Mn3Ni8Sb5 [Pm-3m], transition: Curie by PBE force theorem, Monte Carlo => T_C (magnetic force theorem) 208 K